Calculated properties

Task: estimate the r2SCAN meta-GGA result for NiIr2Zn4 (space group I4/mmm).
Answer: incompressibility 173 GPa

Task: estimate the r2SCAN meta-GGA result for Ta2Ga3Al3 (space group P-4m2).
Answer: reflectance at a wavelength of 450 nm 56 %, reflectance at a wavelength of 550 nm 53 %, reflectance at a wavelength of 633 nm 52 % and reflectance at a wavelength of 650 nm 52 %

Q: What does r²SCAN+rVV10 give for Sr₂ZnBiAs (space group P2₁/m, monoclinic)?
A: The root-mean-square displacement of bismuth atoms along a at 298 K is 0.124 Å, the √⟨u_b²⟩ of Bi at 298 K is 0.099 Å, the u_rms,∥c(Bi, 298 K) is 0.127 Å, the root-mean-square displacement of arsenic atoms along a at 298 K is 0.115 Å, the √⟨u_b²⟩ of As at 298 K is 0.103 Å and the u_rms,∥c(As, 298 K) is 0.118 Å.

Q: What does r²SCAN+rVV10 shifted to the HSE06 gap give for GeHF₅ (space group Cc, monoclinic)?
A: The direct absorption onset at α = 1 μm⁻¹ is 8.32 eV, the calculated offset of the absorption onset above the band gap is 0.39 eV, the direct absorption onset at α = 10 μm⁻¹ is 8.74 eV, the direct-transition absorption coefficient α(589 nm) is 0.00 per μm and the maximum theoretical PV efficiency for a 0.5-micrometer-thick absorber (direct absorption only) is 0.0 %.

Q: What does r2SCAN meta-GGA give for Ba4Sb2O9 (space group P63/m)?
A: The atomic volume is 17.7 A^3/atom.

Task: estimate the r²SCAN+rVV10 result for trigonal ZrTe₂(0001)/hexagonal Mg(0001).
Answer: W_sep 0.628 J m-2, smallest cross-interface atomic separation 2.87 Å and contact potential difference Φ(ZrTe₂) − Φ(Mg) 1.12 eV

Task: estimate the r2SCAN meta-GGA result for Na₂PdSe₂ (space group Cmc2₁, orthorhombic) (at 300 K).
Answer: heat-carrier mean free path (median) 9.4 nm, median group velocity vg of the heat carriers 2.0 km s⁻¹ and median lifetime of heat-carrying phonons 3.9 ps

Task: estimate the r2SCAN meta-GGA result for Mg₂Au₈Ge (space group Immm, orthorhombic).
Answer: E_f -0.24 eV per atom